r2SCAN+rVV10 predicts that a (100)-oriented tetragonal Li4CuZnGe2 surface [P-4m2, tetragonal] has a surface energy of 1.05 J/m^2.
r2SCAN gives a (11-1)-oriented triclinic In28Ga3BO48 surface [P-1, triclinic] a surface energy of 1.01 J/m^2.
r2SCAN predicts that the (311) surface of Cu8Mg4Ge4Te15S [Cm] has a surface energy of 0.39 J/m^2.
r2SCAN gives a (01-15)-oriented rhombohedral AgGaS2 surface [R-3m, rhombohedral] (remark: perhaps lowered by a distortion) a surface energy of 0.26 J/m^2.